{"formula": "copper nitrate (Cu(NO₃)₂)", "sg": "Cmc2₁, No. 36", "xc": "r2SCAN+U+rVV10", "theoretical density [g/cc]": 2.68, "E_compound − E_competing phases [meV atom⁻¹]": 6}
{"formula": "germanium monotelluride (GeTe)", "sg": "Cmc2₁, No. 36", "xc": "r2SCAN+rVV10", "theoretical density [g/cc]": 5.85, "E_compound − E_competing phases [meV atom⁻¹]": 55, "crystal binding energy relative to isolated atoms [eV atom⁻¹]": 3.30, "measured": "GeTe (R3m): density 6.14 g/cm³, cohesive energy 589 kJ/mol (heats of formation)"}
{"formula": "Ca₁₂Sn₂SiGeO₄", "sg": "Pmm2, No. 25", "xc": "HSE06 hybrid DFT", "theoretical density [g/cc]": 3.369, "⟨dNN⟩ [Å]": 2.573, "unit-cell parameter a [Å]": 4.774, "lattice constant b [Å]": 6.755, "c lattice constant [Å]": 13.49, "average bond length from Ge to its 12 closest atoms [Å]": 3.356}
{"formula": "La3N2", "sg": "Fddd", "xc": "r2SCAN+rVV10", "theoretical density [g/cc]": 6.63, "E_compound − E_competing phases [meV atom⁻¹]": 33, "crystal binding energy relative to isolated atoms [eV atom⁻¹]": 5.72, "Fermi-level density of states [per eV per atom]": 0.52}
{"formula": "AlV2O4", "sg": "I41/amd", "xc": "r2SCAN+U", "theoretical density [g/cc]": 4.53}
{"formula": "SrPdAuIn₂", "sg": "P4/nmm, No. 129", "xc": "r2SCAN meta-GGA", "theoretical density [g/cc]": 8.50}
{"formula": "NaMo₂O₄", "sg": "C2/c, No. 15", "xc": "r2SCAN+U", "theoretical density [g/cc]": 5.02, "E_compound − E_competing phases [meV atom⁻¹]": 44}
{"formula": "amorphous Cu67Co22P11", "xc": "r2SCAN meta-GGA", "remark": "a learned potential made the glass; the alloy has partly unmixed; some cells are partly ordered", "mass per unit volume [g/cc]": 8.42}
{"formula": "non-crystalline 55SiO₂–27CaO–18ZrO₂ (mol%)", "xc": "r2SCAN+rVV10", "remark": "a learned potential made the glass", "density (d) [g/cc]": 3.158, "Young's modulus (Y) [GPa]": 80.184, "cation coordination number (mean)": 4.973, "bond length averaged over all bonds [Å]": 1.999, "per-atom formation energy [eV atom⁻¹]": -3.222}
{"formula": "ZrSi₃", "sg": "Cmcm, No. 63", "xc": "r2SCAN meta-GGA", "theoretical density [g/cc]": 4.30, "E_compound − E_competing phases [meV atom⁻¹]": 146, "crystal binding energy relative to isolated atoms [eV atom⁻¹]": 5.27, "Fermi-level density of states [per eV per atom]": 0.27}
{"formula": "a-Zr₅₂Ti₃₉W₉", "xc": "r2SCAN meta-GGA", "remark": "a learned potential made the glass", "density (d) [g/cc]": 6.770, "mean coordination number ⟨r⟩": 12.27, "bond length averaged over all bonds [Å]": 3.060, "per-atom formation energy [eV atom⁻¹]": 0.152}
{"formula": "ZnHfMoO₆", "sg": "I4₁/amd, No. 141", "xc": "r2SCAN meta-GGA", "theoretical density [g/cc]": 6.11, "E_compound − E_competing phases [meV atom⁻¹]": 86, "crystal binding energy relative to isolated atoms [eV atom⁻¹]": 5.89}
{"formula": "Na₂MgZrSeS₃", "sg": "C2/m, No. 12", "case": "ordered C2/m structure with 44% unlike-atom pairs", "xc": "HSE06 hybrid DFT", "theoretical density [g/cc]": 3.352, "⟨dNN⟩ [Å]": 2.653, "unit-cell parameter a [Å]": 13.12, "lattice constant b [Å]": 7.626, "c lattice constant [Å]": 7.978, "lattice parameter β (conventional cell) [deg]": 123.3}
{"formula": "Sc5TiN6", "sg": "C2/m", "xc": "r2SCANh", "theoretical density [g/cc]": 4.52, "E_compound − E_competing phases [meV atom⁻¹]": 0}
{"formula": "SrSc₂O₂", "sg": "I4/mmm, No. 139", "xc": "r2SCAN meta-GGA", "theoretical density [g/cc]": 3.24, "E_compound − E_competing phases [meV atom⁻¹]": 110, "crystal binding energy relative to isolated atoms [eV atom⁻¹]": 5.57, "Fermi-level density of states [per eV per atom]": 0.42}
{"formula": "Ag₂CrTi₂S₆", "sg": "C2/m, No. 12", "xc": "r2SCAN meta-GGA", "theoretical density [g/cc]": 4.36}